With r2SCAN+rVV10, we obtain for a bcc cesium(110)/tetragonal bismuth oxyselenide (103) junction (remark: this method failed a lab check: work of separation) a work of separation of 0.74 J/m².
Calculations on the silica(0001) (quartz structure)–ruthenium aluminide (110) interface with r2SCAN+rVV10 (remark: this method failed its lab check) yield a work of separation of 0.32 J/m², a work of adhesion (at most twice the metal's surface energy) of 0.32 J/m² and a contact angle of 152 degrees.
With r2SCAN+rVV10, we obtain for a cubic scandium antimonide (100)/cubic calcium selenide (100) junction (remark: this method failed a lab check: work of separation) a work of separation of 1.13 J/m².
Calculations on a cubic titanium nitride (100)/tetragonal dicobalt boride (110) junction with r2SCAN+rVV10 yield a work of separation of 2.96 J/m², a shortest distance across of 1.95 Å and a contact potential of -2.01 eV.
With r2SCAN+rVV10, we obtain for an AlB2-type ThNi$_{2}$(10-10)/rhombohedral RbNdSe$_{2}$(10-11) junction (remark: this method failed a lab check: work of separation) a work of separation of 1.26 J/m².
With r2SCAN+rVV10, we obtain for a CrB-type nickel monoboride (010)/tetragonal zinc germanium arsenide (100) junction (remark: this method failed a lab check: work of separation) a work of separation of 1.39 J/m².
Calculations on the lanthanum hexaboride (111) (calcium hexaboride structure)–Cu$_{3}$Au(111) interface with r2SCAN+rVV10 yield a work of separation of 1.75 J/m², a work of adhesion (at most twice the metal's surface energy) of 1.75 J/m², a contact angle of 86 degrees and a spacing of 1.83 Å.
Calculations on a rhombohedral KLaO$_{2}$(0001)/rhombohedral nickel bromide (0001) junction with r2SCAN+rVV10 yield a work of separation of 0.383 J/m², a shortest distance across of 3.43 Å and an interface dipole of -3.21 eV.
With r2SCAN+rVV10, we obtain for a NaCl-type ThGe(100)/orthorhombic LiC(112) junction (remark: this method failed a lab check: work of separation) a work of separation of 0.775 J/m².
Calculations on a ferroelectric orthorhombic hafnium oxide (100)/rhombohedral Sb$_{2}$Te$_{2}$Se(0001) junction with r2SCAN+rVV10 yield a work of separation of 0.27 J/m², a shortest distance across of 3.12 Å and an interface dipole of 0.30 eV.
Calculations on a cubic FeNi$_{3}$(111)/MAX-phase Ti$_{2}$GaN(0001) junction with r2SCAN+rVV10 yield a work of separation of 5.05 J/m², a shortest distance across of 2.36 Å and a contact potential of 0.0995 eV.
Calculations on a D022 NbGa$_{3}$(112)/rock-salt neodymium nitride (100) junction with r2SCAN+rVV10 (remark: this method failed a lab check: work of separation) yield a work of separation of 1.61 J/m².
With r2SCAN+rVV10, we obtain for a rhombohedral barium hexafluoronickelate(IV) (11-20)/monoclinic NdCuS$_{2}$(001) junction a work of separation of 1.61 J/m², a shortest distance across of 2.15 Å and an interface dipole of 1.61 eV.
Calculations on a cubic lanthanum monoselenide (100)/tetragonal tin dioxide (100) junction with r2SCAN+rVV10 (remark: this method failed a lab check: work of separation) yield a work of separation of 2.42 J/m².
With r2SCAN+rVV10, we obtain for a L12 CuAu$_{3}$(111)/rock-salt terbium arsenide (100) junction a work of separation of 1.63 J/m², a shortest distance across of 2.53 Å and a contact potential of 1.11 eV.
Calculations on Pnma BaCl2(001) on P63/m AcBr3(10-10) with r2SCAN+rVV10 yield a work of separation of 0.409 J/m², a shortest distance across of 3.21 Å and an interface dipole of -0.837 eV.